DFT results

Sn4PbSeTe4 (space group Cm)
functional: r2SCAN
unit-cell volume: 648.3 Å³
number of formula units Z: 2
volume per atom: 32.42 Å³